First-principles data

Compound & Symmetry & Method & Result \\
\hline
tetragonal NbZrPb$_{2}$O$_{6}$ & P4/mmm & DFT-PBEsol & unit-cell volume (10 atoms) 137.0 Å³; volume per atom 13.70 Å³ \\
monoclinic Cu$_{2}$Pd$_{7}$ & C2/m & hybrid DFT (HSE06) & unit-cell volume 258.1 Å³; number of formula units Z 2; volume per atom 14.34 Å³ \\
rhombohedral SnAuSe$_{2}$ & R$\bar{3}$m & DFT (r2SCAN) & unit-cell volume (hexagonal axes) 273.1 Å³; number of atoms in the cell 12 \\
tetragonal Al$_{6}$P$_{5}$As & P$\bar{4}$m2 & SevenNet-0 (machine-learned potential) & unit-cell volume (Z = 1) 254.6 Å³ \\
orthorhombic AlInP$_{2}$ & Pmm2 & DFT (LDA) & unit-cell volume 267.6 Å³; number of formula units Z 3 \\
trigonal ZnMgSrN$_{2}$ & P3m1 & DFT (r2SCAN) & unit-cell volume 69.10 Å³; number of atoms in the cell 5 \\
rhombohedral InB$_{3}$Al$_{4}$N$_{8}$ & R3m & DFT (r2SCAN) & unit-cell volume (hexagonal axes, 48 atoms) 447.4 Å³ \\
SrHfNiAs2 & I-4m2 & DFT (r2SCAN) & unit-cell volume (10 atoms) 216.7 Å³; volume per atom 21.67 Å³ \\
trigonal WRhBiO$_{6}$ & P3 & DFT (r2SCAN) & unit-cell volume 117.6 Å³; number of atoms in the cell 9 \\
trigonal SnPb$_{2}$Se$_{3}$ & P$\bar{3}$m1 & DFT (LDA) & unit-cell volume (6 atoms) 162.2 Å³ \\
tetragonal SnHf$_{2}$ & I4/mcm & DFT-PBEsol & unit-cell volume (12 atoms) 258.9 Å³ \\
BiIn3Se6 & Pm & DFT (LDA) & unit-cell volume (Z = 1) 248.6 Å³ \\